| Compound | Symmetry | System | Functional | Remark | Result |
|---|---|---|---|---|---|
| YCoGaTe5 | P4/nmm, No. 129 | - | r2SCAN+rVV10 | - | density 6.97 g/cm³; energy above competing phases 277 meV/atom; cohesive energy 3.55 eV/atom; states at Fermi level 0.28 per eV per atom |
| Sr2Au3Sn | Imm2 | - | r2SCAN | - | mean Bader charge (Sr) 1.46 e; mean Bader charge (Au) -0.92 e; mean Bader charge (Sn) -0.15 e |
| ReCl2F6 | Pc | - | r2SCAN+rVV10 | - | energy above hull 25 meV/atom; cohesive energy 3.62 eV/atom; density 3.85 g/cm³; formation energy with spin-orbit coupling -1.851 eV/atom |
| Mg30ZnNbO32 | P4/mmm, No. 123 | - | r2SCAN | - | effective density of valence states at 300 K 1.6e+21 per cm³; distance to the next valence band of its spin 0.00 eV |
| Fe2SbBr8 | C2/m, No. 12 | - | r2SCAN+U+rVV10 | - | mean Bader basin volume (Fe) 13.7 Å³; mean Bader basin volume (Sb) 19.4 Å³; mean Bader basin volume (Br) 37.1 Å³ |
| CuCoS4 | P2_1/c, No. 14 | - | r2SCAN | - | field gradient Vzz (Cu) -1.39 ×10²¹ V/m²; field gradient's asymmetry (Cu) 0.54; quadrupole coupling size (Cu) 7.40 MHz; highest NQR line (Cu) 3.87 MHz; field gradient Vzz (Co) -2.29 ×10²¹ V/m²; field gradient's asymmetry (Co) 0.39 |
| ordered Cd0.5Hg0.5Se0.5Te0.5 | Pm, No. 6 | +0.8% [001] uniaxial strain | Stillinger-Weber (force field) | - | lowest optical phonon at the zone centre (negative if imaginary) 46.80 cm⁻¹ |
| NiRhIr2 | I-4m2, No. 119 | - | r2SCAN | - | mean Bader basin volume (Ni) 9.7 Å³; mean Bader basin volume (Rh) 13.2 Å³; mean Bader basin volume (Ir) 15.1 Å³ |
| La6GeAs3S2 | C2/m, No. 12 | - | r2SCAN+rVV10 | - | interband ε2 (3 eV) 7.3; interband ε2 (5 eV) 7.3 |
| K3BeF5 | I4/mcm, No. 140 | - | r2SCAN | - | energy above hull 0.0 meV/atom; cohesive energy 4.43 eV/atom; density 2.73 g/cm³ |
| ScCo2Ge4 | Pnma | - | r2SCAN | - | plasma frequency 2.94 eV; rms Fermi velocity 4.29 ×10⁵ m/s; resistivity times mean free path 25.5 ×10⁻¹⁶ Ω m²; lowest plasma frequency 1.04 eV; highest plasma frequency 4.37 eV; resistivity times mean free path along best axis 12.2 ×10⁻¹⁶ Ω m² |
| Ru3Mo3Ni2 | P4mm, No. 99 | - | HSE06 | - | bulk modulus 276 GPa |
| BaGa2O(BO3)2 | R32 | - | r2SCAN | - | electron mass (in the ab plane) 0.57 m_e; electron mass (along c) 0.58 m_e |
| La3SnSb | Cmmm, No. 65 | - | r2SCAN+rVV10 | - | volume 33.1 Å³/atom |
| YPdPtAg | Pmmm | - | r2SCAN | - | states at Fermi level with spin-orbit coupling 0.17 per eV per atom |
| La2Cu2O2TeS | P4mm, No. 99 | Mn on the Cu site | HSE06 | - | transition level above valence band (+1/0) 1.67 eV; transition level below conduction band (+1/0) 0.63 eV; transition level above valence band (0/-1) 2.20 eV; transition level below conduction band (0/-1) 0.10 eV |
| Cu2CdSiSe4 | Pmn21 | Se vacancy, site 4b at 0.23 0.16 0.64 | r2SCAN with HSE06 band edges | - | emission width at 300 K (electron capture at charge +2) 0.31 eV |
| LaHfTaO6 | P-31c, No. 163 | - | r2SCAN | - | bulk over shear modulus 2.47; longitudinal sound speed 5.38 km/s; transverse sound speed 2.76 km/s; mean sound speed 3.09 km/s; Debye temperature 379 K; minimum lattice thermal conductivity 1.0 W/(m K) |
| BaCePd2 | Pmmn, No. 59 | - | r2SCAN | - | mean surface energy of the equilibrium shape 0.43 J/m²; share of the equilibrium shape on its main form of face 54 %; flatness of the equilibrium shape 2.54; elongation of the equilibrium shape 1.08; sphericity of the equilibrium shape 0.76; formation energy of a 5 nm particle -0.544 eV per atom |
| BiMn2PtO8 | Cmmm, No. 65 | - | r2SCAN+U | - | interband ε2 (0.5 eV) 11; interband ε2 (0.75 eV) 5.6; interband ε2 (1 eV) 3.3; interband ε2 (1.25 eV) 4.5; interband ε2 (1.5 eV) 4.6; interband ε2 (2 eV) 3.4 |
| NaHgAsO4 | Cmcm, No. 63 | (001) surface plane | r2SCAN | - | surface energy 0.42 J/m2 |
| HfTa3SiC2 | Cmcm, No. 63 | - | AM05 | - | density of states within about 0.4 eV of the Fermi level 0.369 states/eV per atom |
| AgCu5 | P2/m, No. 10 | - | PBEsol | - | elastic Debye temperature 325.4 K |
| orthorhombic LaYO3 | Pnma | electrons | r2SCAN with spin–orbit coupling | - | Seebeck coefficient at 900 K (doping 1e+18 per cm³) -829 μV/K; Seebeck coefficient at 900 K (doping 1e+19 per cm³) -631 μV/K; Seebeck coefficient at 900 K (doping 1e+20 per cm³) -433 μV/K; Seebeck coefficient at 900 K (doping 1e+21 per cm³) -239 μV/K |
| Y2AlS | Cmcm | - | r2SCAN | - | colour CIELAB (L*) 73; colour CIELAB (a*) 0.00; colour CIELAB (b*) 12; colour CIELAB (C*) 12 |
| tetragonal ditungsten boride (001)/orthorhombic scandium digermanide (010) junction | - | - | r2SCAN+rVV10 | - | work of separation 4.88 J/m²; shortest distance across 2.60 Å; contact potential 0.143 eV |
| NaLi4Pa3Se8 | R-3m, No. 166 | - | r2SCAN | - | electrons per atom (filled shells, Pa 6d) 2.4; electrons per atom (filled shells, Pa 5f) 1.9; band centre from the Fermi level (filled shells, Pa 5f) -1.10 eV; electrons per atom (filled shells, Se 4p) 4.7; band centre from the Fermi level (filled shells, Se 4p) -3.48 eV |
| AgGaSiSe4 | I-4, No. 82 | interstitial H atom | HSE06 | - | transition level above valence band (+1/-1) 1.54 eV; transition level below conduction band (+1/-1) 1.10 eV |
| Au5Ag | P4/mmm, No. 123 | - | r2SCAN | - | lowest optical phonon at the zone centre (negative if imaginary) 34.69 cm⁻¹ |
| CaZn4Si3 | P4/mmm, No. 123 | - | r2SCAN | - | unscreened plasma energy of free electrons 3.60 eV; least unscreened plasma energy over polarisations 3.03 eV; lowest plasmon 14.81 eV; sunlight absorbed by an opaque piece 46 %; daylight through a 10 nm film 16 %; width of hyperbolic range 0.00 eV |
| Zn2TaN3 | Cmc2_1, No. 36 | interstitial Ta | HSE06 | further charges may be stable | transition level above valence band (+4/+3) 1.48 eV; transition level below conduction band (+4/+3) 2.02 eV; transition level above valence band (+3/+2) 2.46 eV; transition level below conduction band (+3/+2) 1.04 eV |
| AgScI4 | P2/m, No. 10 | - | r2SCAN+rVV10 | - | electron effective mass 1.30 m_e |